DFT results

Within r²SCAN, LaMn6Al6 (Imm2) is found to have a magnetic moment of 0.0 μB/atom.

Y7HfPd8Bi8 (F-43m) was studied in r²SCAN, where its magnetic moment equals 0.0 μB/atom.